Within DFT (r2SCAN), tetragonal Pt$_{6}$InGe (P4/mmm) is found to have a germanium 4s occupation number per atom of 1.6, a centroid of the occupied Ge 4s PDOS (E$_{F}$ = 0) of -8.84 eV, a germanium 4p occupation number per atom of 2.5 and a centroid of the occupied Ge 4p PDOS (E$_{F}$ = 0) of -5.43 eV.
orthorhombic CaAgGa$_{2}$ (Pnma) was studied in DFT (r2SCAN), where its silver 4d occupation number per atom equals 9.8, its centroid of the occupied Ag 4d PDOS (E$_{F}$ = 0) equals -5.02 eV, its gallium 4s occupation number per atom equals 1.2, its centroid of the occupied Ga 4s PDOS (E$_{F}$ = 0) equals -6.30 eV, its gallium 4p occupation number per atom equals 2.6 and its centroid of the occupied Ga 4p PDOS (E$_{F}$ = 0) equals -2.68 eV.
Within r2SCAN+rVV10, trigonal TlCaInCl$_{6}$ (P$\bar{3}$1c) is found to have a thallium 6s occupation number per atom of 2.0, a centroid of the occupied Tl 6s PDOS (E$_{VBM}$ = 0) of -2.59 eV, a thallium 6p occupation number per atom of 0.7, an indium 5s occupation number per atom of 0.8, a centroid of the occupied In 5s PDOS (E$_{VBM}$ = 0) of -6.48 eV and an indium 5p occupation number per atom of 1.4.
Rb2Y2UTe6 (C2/m) was studied in r2SCAN+rVV10, where its tellurium 5s occupation number per atom equals 1.7, its centroid of the occupied Te 5s PDOS (E$_{VBM}$ = 0) equals -10.14 eV, its tellurium 5p occupation number per atom equals 4.7 and its centroid of the occupied Te 5p PDOS (E$_{VBM}$ = 0) equals -1.75 eV.
Within DFT (r2SCAN), orthorhombic NpBPO (Pmc2$_{1}$) is found to have a neptunium 6d occupation number per atom of 1.7, a centroid of the occupied Np 6d PDOS (E$_{F}$ = 0) of -3.42 eV, a neptunium 5f occupation number per atom of 4.2, a centroid of the occupied Np 5f PDOS (E$_{F}$ = 0) of -0.94 eV, a boron 2p occupation number per atom of 1.8 and a centroid of the occupied B 2p PDOS (E$_{F}$ = 0) of -5.62 eV.
Within DFT (r2SCAN), monoclinic Sr$_{5}$MnN$_{5}$ (C2/m) is found to have a manganese 3d occupation number per atom of 5.0, a centroid of the occupied Mn 3d PDOS (E$_{VBM}$ = 0) of -4.62 eV, a nitrogen 2p occupation number per atom of 4.5 and a centroid of the occupied N 2p PDOS (E$_{VBM}$ = 0) of -2.82 eV.
monoclinic LaScMn$_{2}$Si$_{2}$C (Cm) was studied in DFT (r2SCAN), where its lanthanum 5d occupation number per atom equals 2.3, its lanthanum 4f occupation number per atom equals 0.2, its centroid of the occupied La 4f PDOS (E$_{F}$ = 0) equals -2.04 eV, its scandium 3d occupation number per atom equals 1.7, its centroid of the occupied Sc 3d PDOS (E$_{F}$ = 0) equals -2.20 eV and its manganese 3d occupation number per atom equals 5.7.
K2LaBiO4 (P2/m) was studied in DFT (r2SCAN), where its bismuth 6s occupation number per atom equals 1.8, its centroid of the occupied Bi 6s PDOS (E$_{VBM}$ = 0) equals -8.70 eV, its bismuth 6p occupation number per atom equals 1.4, its centroid of the occupied Bi 6p PDOS (E$_{VBM}$ = 0) equals -3.57 eV, its oxygen 2p occupation number per atom equals 5.0 and its centroid of the occupied O 2p PDOS (E$_{VBM}$ = 0) equals -2.08 eV.
tetragonal Ca$_{2}$PdZn$_{3}$Al$_{4}$ (P$\bar{4}$m2) was studied in DFT (r2SCAN), where its palladium 4d occupation number per atom equals 9.4, its centroid of the occupied Pd 4d PDOS (E$_{F}$ = 0) equals -3.53 eV, its zinc 3d occupation number per atom equals 9.9, its centroid of the occupied Zn 3d PDOS (E$_{F}$ = 0) equals -7.63 eV, its aluminum 3p occupation number per atom equals 2.9 and its centroid of the occupied Al 3p PDOS (E$_{F}$ = 0) equals -2.68 eV.
Within DFT (r2SCAN), triclinic K$_{3}$GeO$_{3}$(NH$_{2}$) (P$\bar{1}$) is found to have an oxygen 2p occupation number per atom of 5.2, a centroid of the occupied O 2p PDOS (E$_{VBM}$ = 0) of -1.02 eV, a nitrogen 2p occupation number per atom of 4.4, a centroid of the occupied N 2p PDOS (E$_{VBM}$ = 0) of -3.64 eV, a hydrogen 1s occupation number per atom of 0.4 and a centroid of the occupied H 1s PDOS (E$_{VBM}$ = 0) of -6.02 eV.
tetragonal Rb$_{2}$YbNb$_{2}$O$_{7}$ (I4/mmm) was studied in DFT (r2SCAN), where its niobium 4d occupation number per atom equals 2.6, its centroid of the occupied Nb 4d PDOS (E$_{F}$ = 0) equals -6.25 eV, its oxygen 2p occupation number per atom equals 4.9 and its centroid of the occupied O 2p PDOS (E$_{F}$ = 0) equals -4.86 eV.
hexagonal Sc$_{3}$Zr$_{3}$CuTe$_{2}$ (P$\bar{6}$2m) was studied in DFT (r2SCAN), where its scandium 3d occupation number per atom equals 1.9, its centroid of the occupied Sc 3d PDOS (E$_{F}$ = 0) equals -1.44 eV, its zirconium 4d occupation number per atom equals 3.3, its centroid of the occupied Zr 4d PDOS (E$_{F}$ = 0) equals -1.49 eV, its copper 3d occupation number per atom equals 9.5 and its centroid of the occupied Cu 3d PDOS (E$_{F}$ = 0) equals -3.74 eV.